First-principles data

crystal & space group & case & method & average isomer shift relative to the SmPd₃ source [mm/s] \\
\hline
Gd3O4Br & Cmcm & 155Gd Mössbauer spectrum & r²SCAN & 0.51 \\